We ran r2SCAN and r2SCAN+rVV10 on barium hexafluorophosphate (Ba(PF6)2) (No. 115) (remark: signs depend on the cell's orientation) and found that its EO coefficient r51 is 2.37 pm/V and its EO coefficient r13 is 1.33 pm/V. When AsF4 (No. 1) (external pressure of 4.5 GPa) is calculated with rVV10, the volume per atom is 12 Å³ per atom.